DFT results

tetragonal Ge<sub>2</sub>Sm<sub>2</sub>Zn (P4/mbm, no. 127), element: Zn / PBEsol, harmonic / ratio of the lowest phonon gap's upper edge to its lower (1 if there is no gap) by PBEsol 1.08 / zero-point energy by PBEsol 23.5 meV per atom / vibrational entropy at 298 K by PBEsol 198.5 J/(mol K) / mean frequency of Zn's vibrations by PBEsol 91 cm⁻¹ / mean force constant of Zn by PBEsol 35 N/m / root-mean-square displacement of Zn along one axis at 0 K by PBEsol 0.0565 Å
LaLuO3 (Pnma) / PBEsol, harmonic / ratio of the lowest phonon gap's upper edge to its lower (1 if there is no gap) by PBEsol 1.09 / zero-point energy by PBEsol 50.3 meV per atom / vibrational entropy at 298 K by PBEsol 129.0 J/(mol K)